We ran PBEsol on Mn2Fe2Pt4Ni5 (space group Cm) and found that its ΔEf is -0.1 eV per atom.
When trigonal YB2C4 (space group #152) is calculated with r2SCAN, the ΔEf is -0.3 eV per atom.
When monoclinic Hf8C2O (space group #12) is calculated with r2SCAN, the ΔEf is -0.9 eV per atom.
When monoclinic Cs3Bi2Cu3S6 (cesium bismuth copper sulfide) (space group #14) is calculated with r2SCANh, the ΔEf is -0.8 eV per atom.
We ran PBEsol on trigonal Cu2C2N2TeSe (space group #156) and found that its ΔEf is 0.3 eV per atom.
When monoclinic K2IrBr2F4 (space group #12) is calculated with r2SCAN, the ΔEf is -2.0 eV per atom.
When cubic ordered W0.375Mo0.625 (space group #229) is calculated with mBEEF, the ΔEf is 0.0 eV per atom.
We ran LDA on triclinic CH7B3O (space group #2) (remark: doubtful: it includes the strain energy of another functional's geometry) and found that its ΔEf is -0.2 eV per atom.